{"compound": "tetragonal Tl2GeBrCl3", "space_group": "I4mm", "method": "r2SCAN+rVV10", "mean Bader charge (Tl) [e]": 0.76, "mean Bader charge (Ge) [e]": 1.15, "mean Bader charge (Br) [e]": -0.66, "mean Bader charge (Cl) [e]": -0.67}
{"compound": "tetragonal MgRhIn", "space_group": "P42/mmc", "method": "DFT-r2SCAN", "mean Bader charge (Mg) [e]": 1.54, "mean Bader charge (Rh) [e]": -1.59, "mean Bader charge (In) [e]": 0.05}
{"compound": "tetragonal Nb6MnRh", "space_group": "I4/mmm", "method": "DFT-r2SCAN", "mean Bader charge (Nb) [e]": 0.29, "mean Bader charge (Mn) [e]": -0.26, "mean Bader charge (Rh) [e]": -1.46}
{"compound": "monoclinic Pd3ZnB", "space_group": "Cc", "method": "DFT-r2SCAN", "mean Bader charge (Pd) [e]": -0.24, "mean Bader charge (Zn) [e]": 0.55, "mean Bader charge (B) [e]": 0.18}
{"compound": "monoclinic BaLaCoTaO6", "space_group": "Cm", "method": "r2SCAN+U", "mean Bader charge (Ba) [e]": 1.57, "mean Bader charge (La) [e]": 2.17, "mean Bader charge (Co) [e]": 1.42, "mean Bader charge (Ta) [e]": 2.94, "mean Bader charge (O) [e]": -1.35}
{"compound": "monoclinic IrBiP", "space_group": "P21/c", "method": "DFT-r2SCAN", "mean Bader charge (Ir) [e]": -0.44, "mean Bader charge (Bi) [e]": 0.55, "mean Bader charge (P) [e]": -0.11}
{"compound": "hexagonal Y2Zn6Ge3", "space_group": "P-62m", "method": "DFT-r2SCAN", "mean Bader charge (Y) [e]": 1.65, "mean Bader charge (Zn) [e]": 0.01, "mean Bader charge (Ge) [e]": -1.13}
{"compound": "cubic Lu2Ta2O7", "space_group": "Fd-3m", "method": "DFT-r2SCAN", "mean Bader charge (Lu) [e]": 2.24, "mean Bader charge (Ta) [e]": 2.62, "mean Bader charge (O) [e]": -1.39}